DFT results

Formula; Symmetry; Case; Method; Result
B19 TiPd; No. 51; -; PBEsol+DMFT; Sommerfeld coefficient 7.024 mJ/(mol K²)
Ti4Pt5Al; No. 123; at the lattice parameters of Ti4Ru5Al; PBEsol+DMFT; Sommerfeld coefficient 30.36 mJ/(mol K²)
PdGeS; Pca21; -; DFT (r2SCAN); "vib. entropy (50 K) 5.1 J/(mol K); vib. entropy (100 K) 22.2 J/(mol K); vib. entropy (200 K) 57.0 J/(mol K); vib. entropy (298 K) 82.8 J/(mol K); vib. entropy (600 K) 132.3 J/(mol K); vib. entropy (1000 K) 170.1 J/(mol K)"
Ti2RhCu3; Fddd; -; DFT (r2SCAN); "E_hull 80 meV atom⁻¹; E_coh per atom 4.68 eV/atom; N(E_F) 0.69 per eV per atom; bare Sommerfeld coefficient 9.78 mJ/(mol K²); ρ_calc 8.00 g cm⁻³"
B2CSe; No. 122; -; DFT (r2SCAN); entropy (298.15 K) 40.68 J/(mol K)
MnGaNbO6; No. 102; -; r2SCAN+U; "molar heat capacity at constant volume at 50 K 14.4 J/(mol K); molar heat capacity at constant volume at 100 K 54.0 J/(mol K); molar heat capacity at constant volume at 200 K 124.2 J/(mol K); molar heat capacity at constant volume at 298 K 163.8 J/(mol K); molar heat capacity at constant volume at 600 K 205.2 J/(mol K); molar heat capacity at constant volume at 1000 K 216.9 J/(mol K)"
ScIrCoGe; No. 216; P = 15 GPa; PBEsol+DMFT; Sommerfeld coefficient 25.584 mJ/(mol K²)
Fe5Zn2Ga; I4/mmm; -; DFT (r2SCAN); "E_hull 21 meV atom⁻¹; E_coh per atom 3.69 eV/atom; N(E_F) 0.43 per eV per atom; bare Sommerfeld coefficient 8.00 mJ/(mol K²); ρ_calc 8.05 g cm⁻³"
MgPdAu6; No. 187; -; DFT (r2SCAN); "E_hull 31 meV atom⁻¹; E_coh per atom 3.53 eV/atom; N(E_F) 0.36 per eV per atom; bare Sommerfeld coefficient 6.72 mJ/(mol K²); ρ_calc 15.96 g cm⁻³; formation enthalpy with spin-orbit coupling -0.243 eV/atom"
xenotime YPO4; -; temperature: 1300; self-consistent phonons (a learned potential corrected by r2SCAN, on DFT's structure as the potential relaxed it when warm); "vibrational entropy at 1300 K by SCPH in a potential corrected to r2SCAN 280.2 J/(mol K); temperature above which the structure is dynamically stable by SCPH with a machine-learning potential corrected to r2SCAN 0.0 K; degree of anharmonicity σ at 1300 K from SCPH with a machine-learned potential corrected to r2SCAN, neglecting zero-point vibrations 0.29"
Hf4SiC2S; No. 187; -; DFT (r2SCAN); "E_hull 82 meV atom⁻¹; E_coh per atom 7.19 eV/atom; N(E_F) 0.38 per eV per atom; bare Sommerfeld coefficient 7.04 mJ/(mol K²); ρ_calc 10.91 g cm⁻³; formation enthalpy with spin-orbit coupling -1.154 eV/atom"
BaAgScSe3; No. 11; -; r2SCAN+rVV10; "molar heat capacity at constant volume at 50 K 62.4 J/(mol K); molar heat capacity at constant volume at 100 K 111.6 J/(mol K); molar heat capacity at constant volume at 200 K 138.0 J/(mol K); molar heat capacity at constant volume at 298 K 144.0 J/(mol K); molar heat capacity at constant volume at 600 K 148.2 J/(mol K); molar heat capacity at constant volume at 1000 K 149.4 J/(mol K)"